First-principles data

hydrogen in an interstitial site at the Si(111)/SiO2 interface, abrupt-interface model, 1.95 x 10^14 cm^-2 by hybrid DFT (HSE06) (remark: another sort of site lies lower; energies inside the oxide are probably several eV too high; an idealized interface; this method failed its lab check) -> energy relative to the main interface site (as an interstitial, in the interior of Si) 0.37 eV, energy relative to the main interface site (as an interstitial, in the interface) 0.00 eV, energy relative to the main interface site (in place of O, in the interface) -0.68 eV, energy relative to the main interface site (as an interstitial, in the interior of SiO2) 0.94 eV